Calculated properties

## Al₄As₂NP (No. 38)
GFN1-xTB (tight binding) results
volume of the unit cell (Z = 2): 304.6 Å³